rhombohedral Y2AsS (R-3m, #166)
functional: r2SCAN
Drude plasma frequency: 5.0 eV
Fermi velocity vF (rms): 0.85 ×10⁶ m/s
DOS at EF summed over both spin channels: 0.30 per eV per atom
total e–ph coupling constant: 0.31
electron–phonon transport coupling constant λtr: 0.39
phonon energy at which the cumulative transport electron-phonon coupling reaches half its total: 18 meV